First-principles data

chalcopyrite CuInSe$_{2}$ (I$\bar{4}$2d) / HSE06+D3 / Debye temperature T$_{D}$: 232 K [lab value: Debye temperature 222 K (limit T to 0 K)]